First-principles data

With r2SCAN, we obtain for tetragonal CoTcSi4 (space group No. 140) a volume of the conventional unit cell (24 atoms) of 313.7 Å³.
With r²SCAN+SOC, we obtain for hexagonal Pt3NaB (space group No. 191) a volume of the conventional unit cell (10 atoms) of 147.2 Å³ and a volume per atom of 14.72 Å³.
With r2SCAN, we obtain for CsRbH2Cl4 (space group I422) a volume of the conventional unit cell of 455.5 Å³ and a number of formula units Z of 2.
With PBEsol, we obtain for kesterite-type SnMgCu2S4 a volume of the conventional unit cell (16 atoms) of 323.5 Å³.
With PBEsol, we obtain for YGa3 (space group Pm-3m) a volume of the conventional unit cell of 74.41 Å³ and a number of atoms in the cell of 4.
With MACE-MPA-0+D3(BJ) (machine-learned potential), we obtain for rhombohedral AlGaSb2 (space group No. 160) a volume of the conventional unit cell (hexagonal axes) of 345.9 Å³ and a number of formula units Z of 3.
With r2SCAN, we obtain for cubic Mo26Sc (space group No. 229) a volume of the conventional unit cell (54 atoms) of 851.6 Å³.
Calculations on orthorhombic CaBr2 (space group No. 62) with vdW-DF3-opt1 yield a volume of the conventional unit cell of 379.4 Å³ and a number of formula units Z of 4.